SnMg2SiN4 (#31) (plane: (1 0 0), donors: 10, acceptors: 10, bias: 0.6, permittivity: 11.3) was studied in HSE06 with spin-orbit coupling, on the junction's k-mesh, where its computed junction material's electronic gap including spin–orbit effects equals 3.06 eV.